DFT results

Ca6Co5O15 (space group C2) | HSE06 | calculated band gap 2.57 eV
monoclinic CeYBr₆ (space group C2/m) | r2SCAN+rVV10 | magnetization M 0.12 μB/atom
Ag2SeO4 (space group Fddd) | r2SCAN shifted to the HSE06 gap | refractive index n (λ → ∞) 1.93 | optical permittivity ε_opt 3.71 | optical constant n at 589 nm 1.99 | double refraction at long wavelengths 0.021 | birefringence Δn at 589 nm 0.025 | direct absorption onset at α = 1 μm⁻¹ 2.78 eV
monoclinic CuNi₄O₅ (space group C2/m) | r2SCAN+U | maximum local magnetic moment 1.65 μB | saturation magnetization 0.00 T | energy gain of the FM state over the most stable alternative spin configuration -105 meV per magnetic atom